Simulation summary

## PbSnSSe [P2/m]
HSEsol+SOC results
unit cell volume: 205.5 Å³
number of atoms in the cell: 8

## Hf-Pd-Al compound Hf₃Pd₂Al₃ [P-62m, No. 189]
DFT (PBEsol) results
unit cell volume (Z = 1): 143.5 Å³

## W-Mn-Pd compound WMnPd₁₄ [P4/mmm, No. 123]
DFT (r2SCAN) results
unit cell volume (Z = 1): 238.1 Å³
volume per atom: 14.88 Å³

## magnesium zirconium nitride MgZr₂N₃ [Immm, No. 71]
r2SCAN+rVV10 results
unit cell volume (Z = 2): 138.2 Å³
volume per atom: 11.52 Å³

## Ni-Au-Zn compound Ni₂AuZn₃ [P4/mmm, No. 123]
optB88-vdW results
unit cell volume: 81.05 Å³
number of atoms in the cell: 6

## Ni-Sn compound Ni₃Sn₄ [C2/m, No. 12]
PET-OMat-S (machine-learned potential) results
unit cell volume: 254.9 Å³
number of atoms in the cell: 14
volume per atom: 18.20 Å³

## TaAs₂ (tantalum diarsenide) [C2/m, No. 12]
PET-OMAD-S (machine-learned potential) results
unit cell volume: 212.5 Å³
number of atoms in the cell: 12

## yttrium magnesium sulfide Y₂Mg₇S₁₀ [Cm, No. 8]
hybrid DFT (HSE06) results
unit cell volume: 752.4 Å³
number of atoms in the cell: 38

## Cu-Ag compound Cu₃Ag [I4/mmm, No. 139]
optB88-vdW results
unit cell volume: 107.3 Å³
number of atoms in the cell: 8
volume per atom: 13.42 Å³

## lanthanum aluminum nickel oxide La₂AlNiO₆ [C2/m, No. 12]
SevenNet-0 (machine-learned potential) results
unit cell volume (Z = 2): 229.5 Å³

## Mn2PdPtNi4 [Pmm2]
PET-OMat-S (machine-learned potential) results
unit cell volume: 100.7 Å³
number of atoms in the cell: 8

## RbKLi₂Cd₂Te₄ [C222, No. 21]
hybrid DFT (HSE06) results
unit cell volume: 646.0 Å³
number of formula units Z: 2